Simulation summary

Within r2SCAN meta-GGA, K$_{2}$TlF$_{3}$ [C2/m, no. 12] is found to have a mean K Bader volume of 19.3 Å^3, a mean Tl Bader volume of 28.8 Å^3 and a mean F Bader volume of 17.0 Å^3.

Within MACE-MPA-0 (machine-learned potential), Ni$_{3}$SnN [Pm$\bar{3}$m, no. 221] (+3% equibiaxial strain in (111), other strain components zero) is found to have a minimum optical phonon frequency ω$_{min}$ at the Γ point (imaginary modes negative) of 13.01 cm-1.

the VSn$_{2}$/4H-SiC (000$\bar{1}$) interface was studied in r2SCAN with HSE06 band edges (remark: this method failed its lab check), where its Schottky barrier Φ$_{n}$ equals 1.56 eV and its Schottky barrier Φ$_{p}$ equals 1.58 eV.

Within r2SCAN+rVV10, SnS [Cmcm, no. 63] (remark: elastically unstable) is found to have a stiffness coefficient c$_{44}$ of -2.9 GPa, a stiffness coefficient c$_{55}$ of 17.2 GPa and a stiffness coefficient c$_{66}$ of -4.2 GPa.

RbBe$_{4}$As$_{3}$ [P4/mmm, no. 123] was studied in DFT (PBEsol) (remark: doubtful), where its mean electronic dielectric constant ε$_{∞}$ equals 9.024, its average κ$_{L}$ at room temperature equals 5.012 W m⁻¹ K⁻¹, its 300 K lattice thermal conductivity (LTC) transverse to the c axis equals 6.693 W m⁻¹ K⁻¹, its lattice thermal conductivity parallel to c (300 K) equals 1.649 W m⁻¹ K⁻¹, its lattice thermal conductivity (κ$_{xx}$ + κ$_{yy}$ + κ$_{zz}$)/3 at room temperature with one isotope per element equals 5.030 W m⁻¹ K⁻¹ and its polarization-averaged long-wavelength refractive index equals 3.004.

PbAtF [P4/nmm, no. 129] was studied in r2SCAN+rVV10, where its E_above_hull equals 1 meV per atom, its density ρ equals 8.68 g/cm3 and its energy of formation including the spin-orbit interaction equals -1.433 eV atom⁻¹.

3R-MoSe$_{2}$ [R3m, no. 160] (under uniaxial strain of +0.75% in the [11$\bar{2}$0] direction) was studied in rev-vdW-DF2, where its minimum optical phonon frequency ω$_{min}$ at the Γ point (imaginary modes negative) equals 164.5 cm-1.

Within r2SCAN with HSE06 band edges, strontium-site lithium in SrMgP$_{3}$O$_{2}$N$_{5}$ [P2$_{1}$/c, no. 14] (remark: further charges may be stable) is found to have an unpaired-electron count n$_{unp}$ at a net charge of 0 of 1 and an unpaired-electron count n$_{unp}$ at a net charge of -1 of 0.00.

Within mBJ, BaMg$_{3}$Ge$_{8}$O$_{20}$ [Pm, no. 6] is found to have a m$_{e}$* of 0.40 mₑ.

Ra$_{2}$MnBr$_{6}$ [P2$_{1}$/c, no. 14] was studied in r2SCAN+U+rVV10, where its antiferromagnetic ordering temperature equals 2.2 K, its molecular-field ordering temperature equals 2.9 K, its Weiss constant θ equals -3.8 K, its magnon energy bandwidth equals 0.35 meV, its maximum spin-wave velocity equals 0.27 km/s and its minimum spin-wave velocity equals 0.17 km/s.

Fm-3m ScSb(100) on Pn-3m SiC2N4(100) was studied in r2SCAN+rVV10, where its shortest nearest-neighbor distance across the interface equals 2.00 Å and its interface dipole Δ equals -1.28 eV.

Within r2SCAN meta-GGA, La$_{6}$In$_{5}$Sn [Cmmm, no. 65] is found to have a bare plasma frequency ω$_{pl}$ of 2.91 eV, an rms band velocity at the Fermi level of 4.98 ×10⁵ m/s, a ρλ of 34.2 ×10⁻¹⁶ Ω m², a minimum plasma energy ħω_p of 2.78 eV, a largest principal plasma frequency of 3.09 eV and a ρλ product along the best axis of 30.5 ×10⁻¹⁶ Ω m².

VNi$_{6}$Pt$_{2}$ [C2/m, no. 12] was studied in r2SCAN meta-GGA, where its elastic shear modulus equals 100 GPa, its Young's modulus (Y) equals 262 GPa, its transverse contraction ratio equals 0.31, its density ρ equals 12.3 g/cm3, its bulk modulus equals 226 GPa and its universal anisotropy index (5G_V/G$_{R}$ + K$_{V}$/K$_{R}$ − 6) equals 0.66.

Within PBEsol+DMFT, oxygen-site sulfur (site 3 of 4) in K$_{6}$CuSi$_{2}$O$_{8}$ [P$\bar{1}$, no. 2] (6.25% S substitution) is found to have a largest long-lived d-shell local moment in the paramagnetic state of 0.817 μB and a max. instantaneous d moment of 0.926 μB.

NaTe$_{2}$IO$_{8}$ [C2/c, no. 15] was studied in r2SCAN meta-GGA, where its enthalpy of formation equals -0.91 eV atom⁻¹.

Within r2SCAN meta-GGA, Sc$_{5}$Pd$_{6}$Al [Immm, no. 71] is found to have an enthalpy of formation of -0.90 eV atom⁻¹.

La$_{4}$Ir [I4$_{1}$/amd, no. 141] was studied in optB86b-vdW, where its density ρ equals 7.43 g/cm3, its signed distance to the hull of all other phases (positive above) equals 47 meV per atom and its density of states at the Fermi energy equals 1.29 per eV per atom.

ZrGeTe [P4/nmm] was studied in r2SCAN meta-GGA, where its CIELAB lightness equals 70, its CIE a* equals -3, its CIE 1976 b* coordinate equals -4 and its colour coordinate C* (CIELAB) equals 4.

Within HSE06 hybrid DFT, LiAcTeO$_{5}$ [C2/c, no. 15] is found to have a calculated band gap of 4.55 eV.

Within r2SCAN meta-GGA, CuZrNS [R$\bar{3}$m, no. 166] (at T = 300 K) is found to have a lattice thermal conductivity along the a axis of 3.6 W m⁻¹ K⁻¹, a lattice thermal conductivity along [010] of 3.6 W m⁻¹ K⁻¹ and a lattice thermal conductivity along the c axis of 2.1 W m⁻¹ K⁻¹.

N-type conduction in In$_{4}$SnS$_{8}$ [R3m, no. 160] was studied in r2SCAN + spin-orbit coupling (remark: The undoped crystal's own electrons and holes change the coefficient by 10 μV/K or more up to 10¹⁸ per cm³ at 900 K, and the second set's often at heavier doping and lower temperature too. Those values hang on the gap, and on giving electrons and holes the same relaxation time. r2SCAN usually makes a gap too narrow. HSE06 gives these bands a gap of 1.26 eV), where its thermopower S with 1e+18 carriers/cm³ at 600 K equals -354 μV K⁻¹, its thermopower S with 1e+19 carriers/cm³ at 600 K equals -172 μV K⁻¹ and its thermopower S with 1e+20 carriers/cm³ at 600 K equals -57 μV K⁻¹.

Within r2SCAN+rVV10, amorphous 91.3HfO$_{2}$·6.2SiO$_{2}$·2.6Ta$_{2}$O$_{5}$ (remark: a learned potential made the glass) is found to have a Cahill-Pohl lower limit to the thermal conductivity at room temperature of 0.90 W m⁻¹ K⁻¹, a glass-limit thermal conductivity from Cahill's formula for T ≫ Θ$_{D}$ of 0.99 W m⁻¹ K⁻¹, a longitudinal acoustic velocity of 4.65 km/s and a shear wave velocity of 2.41 km/s.

Within r2SCAN+rVV10, Y$_{2}$ZnTe$_{4}$ [Pnma, no. 62] is found to have a centroid of the occupied Te 5p PDOS (E$_{VBM}$ = 0) of -2.02 eV.

Fm-3m Cu(110) on F-43m CuI(110) was studied in r2SCAN+rVV10, where its shortest nearest-neighbor distance across the interface equals 2.48 Å and its interface dipole Δ equals 0.228 eV.